1. calcium mercury fluoride CaHg3F8 in Pm-3m, no. 221: r2SCAN unit cell volume (Z = 1) 169.9 Å³
2. nickel germanide NiGe2 in Fm-3m, no. 225: PBEsol unit cell volume 182.5 Å³, number of formula units Z 4, volume per atom 15.21 Å³
3. aluminum selenide AlSe in C2/m, no. 12: rev-vdW-DF2 unit cell volume 205.5 Å³, number of formula units Z 4
4. Ag3Ge2P6Sn3 in I-43m, no. 217: r2SCAN+rVV10 unit cell volume (56 atoms) 1231 Å³
5. Hf5Ni3 in P4/mmm: PBEsol unit cell volume 135.0 Å³, number of formula units Z 1
6. cesium rubidium magnesium arsenide Cs2RbMg12As9 in Cmmm, no. 65: PBEsol unit cell volume 1258 Å³, number of formula units Z 2
7. Al2NP in P3m1, no. 156: AM05 unit cell volume (4 atoms) 59.78 Å³
8. Ga2RuOS2 in P21: r2SCAN+rVV10 unit cell volume 203.8 Å³, number of atoms in the cell 12
9. W5MoAlNi intermetallic in Pmm2, no. 25: PBEsol unit cell volume 118.2 Å³, number of formula units Z 1, volume per atom 14.77 Å³
10. titanium molybdenum carbide Ti4MoC5 in R-3m, no. 166: r2SCAN unit cell volume (hexagonal axes, 30 atoms) 304.5 Å³
11. InAl7N5AsP2 in Pm: r2SCAN unit cell volume 232.1 Å³, number of atoms in the cell 16
12. C6H15Cl2N in P-1, no. 2: r2SCAN+rVV10 unit cell volume 434.4 Å³, number of formula units Z 2